DFT-PBEsol run on PdFeCoNi (Pmm2, #25) finished: unit cell volume (Z = 1) = 47.17 Å³
DFT-PBEsol run on Sc₃CoCu₂ (P4/mmm, #123) finished: unit cell volume (6 atoms) = 95.51 Å³
PET-OMat-S (machine-learned potential) run on Ru₄NiAl₅ (P4/mmm, #123) finished: unit cell volume = 132.9 Å³, number of formula units Z = 1
DFT-r2SCAN run on Mg₃Zn₂Se₅ (R3̄m, #166) finished: unit cell volume (hexagonal axes) = 594.8 Å³, number of atoms in the cell = 30
DFT-r2SCAN run on KAgZrTe₃ (Cmcm, #63) finished: unit cell volume = 744.2 Å³, number of atoms in the cell = 24
GFN1-xTB (tight binding) run on W4S7Se (Cm) finished: unit cell volume = 414.3 Å³, number of atoms in the cell = 24, volume per atom = 17.26 Å³
PET-MAD-S 1.6 (machine-learned potential) run on ZrTa₅Ru₈Ga₂ (P2/m, #10) finished: unit cell volume = 248.9 Å³, number of formula units Z = 1, volume per atom = 15.56 Å³
DFT-r2SCAN run on LuOsB₂ (Pnma, #62) finished: unit cell volume = 190.4 Å³, number of formula units Z = 4, volume per atom = 11.90 Å³